Calculated properties

We ran r²SCAN on Ca5Al (Pnma) and found that its total spin moment per formula unit is 0.42 μB.
We ran PBEsol on Ta3Sn (No. 63) and found that its magnetic moment is 0.00 μB/formula unit.
When Hf2Ta4Co6Si (No. 166) is calculated with r²SCAN, the total magnetic moment is 0.00 μB per formula unit.
When Ba2MnPt3 (No. 194) is calculated with r2SCAN+rVV10, the magnetic moment is 0.00 μB per formula unit.